According to DFT (PBEsol), Ca2OsH6 (Fm-3m) has a rise of pressure for each kelvin at fixed volume and 300 K by PBEsol of 3.04 MPa/K.
According to DFT (PBEsol), PbSb2O6-type strontium metaantimonate (No. 162) has a rise of pressure for each kelvin at fixed volume and 300 K by PBEsol of 1.51 MPa/K.
According to DFT (PBEsol), LiTlI2 (I4/mcm) has a rise of pressure for each kelvin at fixed volume and 300 K by PBEsol of 2.79 MPa/K.
According to DFT (PBEsol), ThIr (No. 62) has a rise of pressure for each kelvin at fixed volume and 300 K by PBEsol of 2.64 MPa/K and an absolute value of the change of pressure for each kelvin at fixed volume and 300 K by PBEsol of 2.64 MPa/K.